DFT results

Formula  Space group  Method  Result
Ag4Bi2Ca  #166  HSE06  unit cell volume (hexagonal axes) 496.8 Å³; number of atoms in the cell 21
Th3Si2  P4/mbm  AM05  unit-cell volume (Z = 2) 246.7 Å³
CsLi2RbTe2  #99  PBEsol  volume of the unit cell 196.9 Å³; number of formula units Z 1
Al4PtRh2  #12  HSE06  unit cell volume 205.5 Å³; number of atoms in the cell 14; volume per atom 14.68 Å³
FeO4Pr  #15  r2SCAN  unit cell volume 291.4 Å³; number of atoms in the cell 24; volume per atom 12.14 Å³
Bi2K4O5  #2  r2SCAN  unit cell volume 453.9 Å³; number of atoms in the cell 22
B2 OSr  -  PET-OMat-S (machine-learned potential)  unit cell volume 31.01 Å³; number of atoms in the cell 2; volume per atom 15.51 Å³
ordered Sn0.625Si0.375  #215  GFN1-xTB (tight binding)  cell volume 231.4 Å³; number of atoms in the cell 8